compound & space group & method & result \\
\hline
Zn5SSe3Te & R3m & PET-OMat-S (machine-learned potential) & cell volume V (hexagonal axes) 593.3 Å³; number of formula units Z 3 \\
Cs2Pa(BO3)2 & R-3m & DFT (r2SCAN) & cell volume V (hexagonal axes) 562.6 Å³; number of atoms in the cell 33 \\
potassium lead chloride (KPb2Cl5) & P21/c, #14 & DFT (r2SCAN) & cell volume V (Z = 4) 889.9 Å³ \\
CsCl-type TiRu & - & PBE+SOC & cell volume V (2 atoms) 29.21 Å³ \\
N6 Ti1 Zr5 & C2/m, #12 & DFT (r2SCAN) & cell volume V (Z = 2) 280.1 Å³ \\
Cu1 S3 Sb1 & C2/m, #12 & DFT (PBEsol) & cell volume V 470.5 Å³; number of atoms in the cell 20 \\
V3PdCu & Fmm2 & hybrid DFT (HSE06) & cell volume V 262.4 Å³; number of formula units Z 4; volume per atom 13.12 Å³ \\
yttrium niobate (YNbO4) & P21, #4 & MACE-MPA-0 (machine-learned potential) & cell volume V (Z = 2) 150.4 Å³ \\
indium monosulfide (InS) & R-3m, #166 & r2SCAN+D3(BJ) & cell volume V (hexagonal axes, Z = 6) 317.9 Å³; volume per atom 26.49 Å³ \\
C1 Sc4 Se3 & R-3m, #166 & DFT (r2SCAN) & cell volume V (hexagonal axes, 24 atoms) 439.0 Å³ \\
FeMoO4 & C2 & r2SCAN+U & cell volume V 314.2 Å³; number of formula units Z 4; volume per atom 13.09 Å³ \\
As3 S1 Ti2 & P4mm, #99 & DFT (r2SCAN) & cell volume V 100.5 Å³; number of atoms in the cell 6 \\
cubic (NH4)2TeBr6 & - & r2SCAN+rVV10 & cell volume V 1203 Å³; number of atoms in the cell 68 \\
Ag1 Au1 Sn4 & P2/m, #10 & DFT (r2SCAN) & cell volume V 152.4 Å³; number of formula units Z 1 \\
Ge1 Si5 & P-3m1, #164 & AM05 & cell volume V (12 atoms) 246.5 Å³ \\
La2Ni2Sn & Immm & DFT (PBEsol) & cell volume V 213.7 Å³; number of formula units Z 2 \\
LaGa2Si2 & R-3m & DFT (r2SCAN) & cell volume V (hexagonal axes) 666.9 Å³; number of atoms in the cell 30 \\
Co4 Sc5 Sn1 & P4/mmm, #123 & DFT (r2SCAN) & cell volume V (Z = 1) 170.1 Å³ \\
Al2 Cu3 Ni1 & P-3m1, #164 & DFT (PBEsol) & cell volume V (6 atoms) 74.11 Å³ \\
RbNi4In6 & P-6m2 & DFT (PBEsol) & cell volume V (11 atoms) 211.5 Å³ \\
Ag1 Cs1 F5 & C2/m, #12 & DFT (PBEsol) & cell volume V (14 atoms) 252.0 Å³ \\
C2 Hf1 Si1 V2 & P3m1, #156 & MACE-MPA-0 (machine-learned potential) & cell volume V (Z = 1) 72.29 Å³ \\
CsICl2 & R-3m & DFT (r2SCAN) & cell volume V (hexagonal axes, 12 atoms) 433.3 Å³ \\
Al1 Ga1 La2 S6 & P4/mmm, #123 & MACE-MPA-0 (machine-learned potential) & cell volume V 207.8 Å³; number of atoms in the cell 10 \\
Hf2 In1 N2 & P2/m, #10 & r2SCAN+D3(BJ) & cell volume V (Z = 2) 163.3 Å³ \\
Cs2PdClBr3 & Amm2 & DFT (r2SCAN) & cell volume V 579.5 Å³; number of formula units Z 2; volume per atom 41.39 Å³ \\
K2ZrTaN6 & I4/mmm & DFT (PBEsol) & cell volume V (20 atoms) 295.7 Å³ \\
A15 trivanadium silicide & Pm-3n, #223 & LAK & cell volume V (8 atoms) 106.3 Å³ \\
SnPb2SSe2 & P-3m1 & DFT (r2SCAN) & cell volume V (Z = 1) 166.9 Å³; volume per atom 27.82 Å³ \\
CsAu & Fm-3m & hybrid DFT (HSE06) & cell volume V (Z = 4) 414.6 Å³ \\
Cu2 Sn1 Zr1 & Fm-3m, #225 & DFT (PBEsol) & cell volume V 258.4 Å³; number of atoms in the cell 16 \\
W2TeO9 & Cmmm & DFT (PBE) & cell volume V (24 atoms) 364.7 Å³ \\